r²SCAN+U predicts that monoclinic ScV(PO4)2 (C2/m, No. 12) (at T = 300 K) has a cutoff frequency for 50% of the phonon heat transport in 100 nm grains of 123 1/cm and a cutoff frequency for 90% of the phonon heat transport in 100 nm grains of 283 1/cm.

DFT-r2SCAN predicts that triclinic LiCdBO3 (P-1, No. 2) (at T = 600 K) has a cutoff frequency for 50% of the phonon heat transport in 100 nm grains of 55 1/cm and a cutoff frequency for 90% of the phonon heat transport in 100 nm grains of 269 1/cm.

r²SCAN+rVV10 gives ThSe3 (P21/m) (at 300 K) a cutoff frequency for 50% of the phonon heat transport in 100 nm grains of 42 1/cm and a cutoff frequency for 90% of the phonon heat transport in 100 nm grains of 126 1/cm.

DFT-r2SCAN predicts that trigonal Pb2(BO3)Br (P321, No. 150) (at T = 300 K) has a cutoff frequency for 50% of the phonon heat transport in 100 nm grains of 38 1/cm.

DFT-r2SCAN gives Mg5SeS4 (I4/mmm) (at 600 K) a cutoff frequency for 50% of the phonon heat transport in 100 nm grains of 109 1/cm and a cutoff frequency for 90% of the phonon heat transport in 100 nm grains of 234 1/cm.

DFT-r2SCAN predicts that monoclinic Pr3Si2O7Cl3 (P21, No. 4) (at T = 600 K) has a cutoff frequency for 50% of the phonon heat transport in 100 nm grains of 45 1/cm and a cutoff frequency for 90% of the phonon heat transport in 100 nm grains of 419 1/cm.

DFT-r2SCAN gives Zr2S (Pnnm) (at 300 K) a cutoff frequency for 50% of the phonon heat transport in 100 nm grains of 84 1/cm and a cutoff frequency for 90% of the phonon heat transport in 100 nm grains of 145 1/cm.

r²SCAN+U predicts that double perovskite Ba2CoWO6 (at T = 300 K) has a cutoff frequency for 50% of the phonon heat transport in 100 nm grains of 86 1/cm and a cutoff frequency for 90% of the phonon heat transport in 100 nm grains of 369 1/cm.

r²SCAN+U gives MnTi2SbO8 (Cmmm) (at 300 K) a cutoff frequency for 50% of the phonon heat transport in 100 nm grains of 135 1/cm and a cutoff frequency for 90% of the phonon heat transport in 100 nm grains of 305 1/cm.

r²SCAN+rVV10 gives SrAu2Te2 (P-3m1) (at 300 K) a cutoff frequency for 50% of the phonon heat transport in 100 nm grains of 31 1/cm and a cutoff frequency for 90% of the phonon heat transport in 100 nm grains of 143 1/cm.

DFT-r2SCAN predicts that orthorhombic Sr2MnS3 (Pnma, No. 62) (at T = 300 K) has a cutoff frequency for 50% of the phonon heat transport in 100 nm grains of 61 1/cm and a cutoff frequency for 90% of the phonon heat transport in 100 nm grains of 133 1/cm.

r²SCAN+rVV10 gives monoclinic K3BP2 (C2/c, No. 15) (at T = 300 K) a cutoff frequency for 50% of the phonon heat transport in 100 nm grains of 48 1/cm and a cutoff frequency for 90% of the phonon heat transport in 100 nm grains of 116 1/cm.

DFT-r2SCAN predicts that LiScF4 (I41/a) (at 600 K) has a cutoff frequency for 50% of the phonon heat transport in 100 nm grains of 93 1/cm and a cutoff frequency for 90% of the phonon heat transport in 100 nm grains of 373 1/cm.

DFT-r2SCAN gives tetragonal SrGa2S4 (I422, No. 97) (at T = 300 K) a cutoff frequency for 50% of the phonon heat transport in 100 nm grains of 83 1/cm and a cutoff frequency for 90% of the phonon heat transport in 100 nm grains of 163 1/cm.

DFT-r2SCAN gives BaLa2O4 (Fd-3m) (at 600 K) a cutoff frequency for 50% of the phonon heat transport in 100 nm grains of 50 1/cm and a cutoff frequency for 90% of the phonon heat transport in 100 nm grains of 129 1/cm.

DFT-r2SCAN gives rhombohedral Lu3AlO6 (R-3, No. 148) (at T = 300 K) a cutoff frequency for 50% of the phonon heat transport in 100 nm grains of 73 1/cm and a cutoff frequency for 90% of the phonon heat transport in 100 nm grains of 153 1/cm.

DFT-r2SCAN predicts that monoclinic CuMg4O5 (C2/m, No. 12) (at T = 600 K) has a cutoff frequency for 50% of the phonon heat transport in 100 nm grains of 159 1/cm and a cutoff frequency for 90% of the phonon heat transport in 100 nm grains of 421 1/cm.

r²SCAN+rVV10 predicts that rhombohedral Ag3TaSe3S (R3m, No. 160) (at T = 300 K) has a cutoff frequency for 50% of the phonon heat transport in 100 nm grains of 24 1/cm and a cutoff frequency for 90% of the phonon heat transport in 100 nm grains of 49 1/cm.

r²SCAN+rVV10 gives MgZnTe2 (I-42d) (at 300 K) a cutoff frequency for 50% of the phonon heat transport in 100 nm grains of 42 1/cm and a cutoff frequency for 90% of the phonon heat transport in 100 nm grains of 88 1/cm.

DFT-r2SCAN gives trigonal K2Sn2Si2O7 (P-3m1, No. 164) (at T = 600 K) a cutoff frequency for 50% of the phonon heat transport in 100 nm grains of 71 1/cm and a cutoff frequency for 90% of the phonon heat transport in 100 nm grains of 443 1/cm.